Computed values

compound & space group & system & functional & surface ionisation energy [eV] \\
\hline
CaBi2O4 & C2/m & (20-1) surface, ending in BiO over O, from the bulk band edges & r2SCAN meta-GGA & 5.40 \\